First-principles data

Q: What does r2SCAN meta-GGA give for intermetallic CaTiPt (P4/nmm, No. 129)?
A: The energy above the ground-state hull is 27 meV per atom, the E_coh per atom is 4.94 eV per atom, the DOS(EF) is 0.81 per eV per atom, the bare Sommerfeld coefficient is 5.73 mJ/(mol K²), the theoretical density is 6.91 g cm⁻³ and the formation enthalpy with spin-orbit coupling is -0.792 eV per atom.

Task: estimate the r2SCAN meta-GGA result for MnZr5N6 (manganese zirconium nitride) (C2/m, No. 12).
Answer: energy above the ground-state hull 18 meV per atom, E_coh per atom 6.76 eV per atom, DOS(EF) 0.29 per eV per atom, bare Sommerfeld coefficient 8.0 mJ/(mol K²) and theoretical density 6.93 g cm⁻³

Task: estimate the r2SCAN meta-GGA result for intermetallic BaSrIn4 (P-6m2, No. 187).
Answer: energy above the ground-state hull 9 meV per atom, E_coh per atom 2.87 eV per atom, DOS(EF) 0.07 per eV per atom, bare Sommerfeld coefficient 0.96 mJ/(mol K²) and theoretical density 6.01 g cm⁻³

Q: What does r2SCAN meta-GGA give for intermetallic YNi3Ga2 (P-62m, No. 189)?
A: The energy above the ground-state hull is 0.0 meV per atom, the E_coh per atom is 4.53 eV per atom, the DOS(EF) is 0.59 per eV per atom, the bare Sommerfeld coefficient is 8.28 mJ/(mol K²) and the theoretical density is 7.58 g cm⁻³.